Calculated properties

rubidium magnesium fluoride (RbMgF3) (R-3) was studied in r2SCANh, where its cell volume (hexagonal axes, Z = 6) equals 474.0 Å³.
BaSr (Pm-3m) was studied in PBE+D4, where its cell volume equals 119.7 Å³ and its number of formula units Z equals 1.
Ni3AuSn2 (P-3m1) was studied in AM05, where its cell volume equals 86.99 Å³ and its number of atoms in the cell equals 6.
Ge2H6O2S (Cmcm) was studied in rVV10, where its cell volume equals 601.2 Å³ and its number of atoms in the cell equals 44.
Hg4SeTe3 (I-42m) was studied in GGA-PBEsol, where its cell volume equals 528.0 Å³ and its number of atoms in the cell equals 16.
ScTiO3 (R-3) was studied in r2SCAN+U, where its cell volume (hexagonal axes) equals 336.3 Å³ and its number of formula units Z equals 6.
Within AM05, LiLaNCl (R3m) is found to have a cell volume (hexagonal axes, 12 atoms) of 243.4 Å³.
Sc4Pd3Zn (P4/mmm) was studied in r²SCAN, where its cell volume equals 143.8 Å³ and its number of atoms in the cell equals 8.
Within r2SCAN+rVV10, NbV3Ni2 (Fmm2) is found to have a cell volume (Z = 4) of 317.9 Å³ and a volume per atom of 13.25 Å³.
Rb2HfCl4Br2 (I4/m) was studied in GGA-PBEsol, where its cell volume equals 550.9 Å³, its number of formula units Z equals 2 and its volume per atom equals 30.61 Å³.
Sr6SnO8 (Fm-3m) was studied in PET-OMAD-S (machine-learned potential), where its cell volume (60 atoms) equals 1023 Å³.
Within PBE+D3(BJ), InAl3As3Sb (Ima2) is found to have a cell volume of 823.1 Å³ and a number of atoms in the cell of 32.
Within GGA-PBEsol, Zn2STe (Cm) is found to have a cell volume of 747.5 Å³ and a number of formula units Z of 8.
Within GGA-PBEsol, LaAgSe2 (P212121) is found to have a cell volume (Z = 4) of 422.4 Å³.
AuAg2In (I4/mmm) was studied in optB86b-vdW, where its cell volume equals 146.4 Å³ and its number of formula units Z equals 2.
Within DFT-LDA, Cr3Si-type V3Au is found to have a cell volume of 108.5 Å³ and a number of atoms in the cell of 8.
ScPt2Ga (P4/mmm) was studied in vdW-DF-cx, where its cell volume equals 64.89 Å³ and its number of atoms in the cell equals 4.
Within r2SCAN+rVV10, Na4Ag3Cl7 (I4/mmm) is found to have a cell volume of 592.5 Å³, a number of formula units Z of 2 and a volume per atom of 21.16 Å³.
NaW2O6 (P4/mmm) was studied in r²SCAN, where its cell volume (Z = 1) equals 112.7 Å³.
Within PET-MAD-S 1.6 (machine-learned potential), MgK2ZnH5F (I4mm) is found to have a cell volume (Z = 2) of 244.0 Å³.
Within GGA-PBEsol, Y4ZnP4O (P-43m) is found to have a cell volume (Z = 1) of 199.7 Å³ and a volume per atom of 19.97 Å³.
Within PET-OMAD-S (machine-learned potential), SnGe6Si (Cm) is found to have a cell volume (16 atoms) of 380.8 Å³ and a volume per atom of 23.80 Å³.
CaLaSi4 (I-4m2) was studied in r²SCAN, where its cell volume equals 256.3 Å³ and its number of formula units Z equals 2.
Within PBE+D3(BJ), Mo2S2SeTe (P3m1) is found to have a cell volume of 116.3 Å³, a number of formula units Z of 1 and a volume per atom of 19.39 Å³.
SnSiO4 (I41md) was studied in r²SCAN, where its cell volume (24 atoms) equals 238.7 Å³.
SrAl4O6 (P-31c) was studied in r²SCAN, where its cell volume equals 256.5 Å³, its number of formula units Z equals 2 and its volume per atom equals 11.66 Å³.
Within DFT-LDA, AgHg2InSe2S2 (Fmm2) is found to have a cell volume (32 atoms) of 820.2 Å³ and a volume per atom of 25.63 Å³.
B1 rubidium fluoride was studied in GGA-PBE, where its cell volume equals 189.4 Å³, its number of atoms in the cell equals 8 and its volume per atom equals 23.68 Å³.
Within PET-OMAD-S (machine-learned potential), TiPt2Al (Fm-3m) is found to have a cell volume (16 atoms) of 239.0 Å³ and a volume per atom of 14.93 Å³.
In2NAs (R3m) was studied in PET-MAD-S 1.6 (machine-learned potential), where its cell volume (hexagonal axes) equals 257.4 Å³ and its number of atoms in the cell equals 12.
Al4PSbAs2 (Cm) was studied in r2SCAN+D3(BJ), where its cell volume (16 atoms) equals 375.8 Å³ and its volume per atom equals 23.49 Å³.
Within r²SCAN, Sr5Tl3 (I4/mcm) is found to have a cell volume (32 atoms) of 1259 Å³.